Calculated properties

We ran HSE03 on the (110) surface plane of AgYSrSSe₂ (Cmcm, orthorhombic) (film thickness 3.9 Å) and found that its computed energy band gap is 1.84 eV. When MnRb₂Br₄ (I4/mmm, tetragonal) is calculated with DFT-HSE06, the computed energy band gap is 4.62 eV. When Pt₇La₁₅Ge₉ (P2₁/m, monoclinic) is calculated with DFT-r2SCAN, the computed energy band gap is 0.00 eV. We ran HSE06+D3(BJ) on ScSI (R3̄m, rhombohedral) and found that its computed energy band gap is 2.62 eV. When cubic Sc₂O₃ (Ia3̄, cubic) is calculated with DD-RSH-CAM, the computed energy band gap is 7.24 eV. Measurements on it find a band gap of 5.7 eV. We ran DFT-r2SCAN on AlRh₃Pt (Imm2, orthorhombic) and found that its computed energy band gap is 0.00 eV. When ZnMg₃O₄ (R3̄m, rhombohedral) (uniaxial strain ∥ [0001]: -1.5%) is calculated with DD-r²SCANH, the computed energy band gap is 6.87 eV. When TlAg₂RbSe₂ (P3̄m1, trigonal) (ordering with P3̄m1 symmetry, 25% of pairs unlike) is calculated with DFT-HSE06, the computed energy band gap is 0.90 eV. We ran DFT (LDA) on SnMoS2Se2 (Pm) (at 8 GPa) and found that its computed energy band gap is 0.00 eV. When NiCoPdPt₃Si₃Ge₃ (Pm, monoclinic) (superlattice with a 1 + 1 repeat) is calculated with DFT-HSE06, the computed energy band gap is 0.00 eV. We ran HSE12s on Y₂CI₂ (P3̄m1, trigonal) and found that its computed energy band gap is 1.16 eV. We ran rev-vdW-DF2 on NbHfCS (P6₃mc, hexagonal) and found that its computed energy band gap is 0.00 eV. We ran optB88-vdW on In₃AlAg₄Sc₄ (Imm2, orthorhombic) and found that its computed energy band gap is 0.00 eV. We ran DFT-HSE06 on NbTiO₄ (Cmmm, orthorhombic) and found that its computed energy band gap is 0.00 eV. We ran HSE12 on OsThH₆ (R3̄m, rhombohedral) (biaxial ε_∥ = +1%, (101̄0) plane) and found that its computed energy band gap is 3.58 eV. When AgVO2(IO3)2 (Pccn) (on the r2SCAN structure) is calculated with B3LYP (remark: it relaxed far from the starting structure), the computed energy band gap is 2.98 eV.